Compound; Functional; Remark; Result
Cu2SnTe3(010) deposited on GdAlO3(001); r2SCAN+rVV10; this method failed a lab check: work of separation; work of separation 0.42 J/m²
double-layer Ta2AgS4; r2SCAN+rVV10; this method failed a lab check: work of separation; work of separation 0.402 J/m²
I4/mmm MoSi2(001) on Ia-3 La2O3(110); r2SCAN+rVV10; this method failed a lab check: work of separation; work of separation 1.57 J/m²
Nb2AlC(0001) deposited on Nb(111); r2SCAN+rVV10; -; "work of separation 4.06 J/m²; minimum distance across the interface d_min 2.58 angstrom; work function difference (Nb2AlC minus Nb) 0.910 eV"
NaI(100) deposited on PbS(100); r2SCAN+rVV10; -; "work of separation 0.272 J/m²; minimum distance across the interface d_min 3.02 angstrom; interface dipole Δ 0.0941 eV"
TbHg(110) deposited on GdGaO3(100); r2SCAN+rVV10; this method failed a lab check: work of separation; work of separation 2.04 J/m²
monoclinic ZrO2(11-1) deposited on K2PdCl6(100); r2SCAN+rVV10; -; "work of separation 0.50 J/m²; minimum distance across the interface d_min 2.51 angstrom; interface dipole Δ 1.86 eV"
NaH(100) deposited on monoclinic BiVO4(010); r2SCAN+rVV10; -; "work of separation 0.611 J/m²; minimum distance across the interface d_min 1.93 angstrom; interface dipole Δ -1.57 eV"
RbHoO2(10-14) deposited on cubic ZnS(110); r2SCAN+rVV10; -; "work of separation 0.686 J/m²; minimum distance across the interface d_min 1.95 angstrom; interface dipole Δ -2.64 eV"
Fm-3m HfN(100) on C2/c ZrMo2O8(001); r2SCAN+rVV10; this method failed a lab check: work of separation; work of separation 2.76 J/m²
hexagonal CdS(11-20) deposited on Sr2SnS4(100), fit 2; r2SCAN+rVV10; -; "work of separation 0.490 J/m²; minimum distance across the interface d_min 2.61 angstrom; interface dipole Δ 1.52 eV"
KMgF3(100) deposited on Sr3V2O8(0001); r2SCAN+rVV10; -; "work of separation 0.875 J/m²; minimum distance across the interface d_min 2.04 angstrom; interface dipole Δ 1.57 eV"
InSiTe3(0001) deposited on Y3TaO7(110); r2SCAN+rVV10; -; "work of separation 0.650 J/m²; minimum distance across the interface d_min 1.62 angstrom; interface dipole Δ 0.452 eV"
Nb5Ge3(110) deposited on NbGa3(101); r2SCAN+rVV10; -; "work of separation 3.78 J/m²; minimum distance across the interface d_min 2.54 angstrom; work function difference (Nb5Ge3 minus NbGa3) -0.58 eV"
cubic ZnS(100) deposited on Bi2TeO6(010); r2SCAN+rVV10; -; "work of separation 1.64 J/m²; minimum distance across the interface d_min 2.00 angstrom; interface dipole Δ 1.57 eV"
CuInS2(103) deposited on CuGaS2(103); r2SCAN+rVV10; -; "work of separation 1.81 J/m²; closest atomic contact across the interface 2.28 angstrom; interface dipole Δ 0.18 eV"
MnBi(10-10) deposited on Si(110); r2SCAN+rVV10; this method failed a lab check: work of separation; work of separation 1.39 J/m²
CdGeAs2(110) deposited on K2PtCl4(001); r2SCAN+rVV10; -; "work of separation 0.15 J/m²; minimum distance across the interface d_min 3.18 angstrom; interface dipole Δ 0.74 eV"
I-42d MgGeAs2(100) on Amm2 BaTiO3(100); r2SCAN+rVV10; -; "work of separation 1.37 J/m²; minimum distance across the interface d_min 1.81 angstrom; interface dipole Δ -0.177 eV"
P4/mmm BaNb4O6(001) on P63/mmc Tc(10-10); r2SCAN+rVV10; -; "work of separation 2.44 J/m²; minimum distance across the interface d_min 2.12 angstrom; work function difference (BaNb4O6 minus Tc) -1.41 eV"
P63/mmc Zn(0001) on Im-3m W(110), fit 4; r2SCAN+rVV10; -; "work of separation 3.28 J/m²; minimum distance across the interface d_min 2.65 angstrom; work function difference (Zn minus W) -0.916 eV"
Fm-3m VN(100) on P-3m1 BaMg2Bi2(0001); r2SCAN+rVV10; this method failed a lab check: work of separation; work of separation 0.933 J/m²
Ti5Si4(100) deposited on AlSb(110); r2SCAN+rVV10; this method failed a lab check: work of separation; work of separation 1.90 J/m²
SnTe(110) deposited on Sr2ZnN2(001), fit 2; r2SCAN+rVV10; -; "work of separation 0.754 J/m²; minimum distance across the interface d_min 2.05 angstrom; interface dipole Δ 2.42 eV"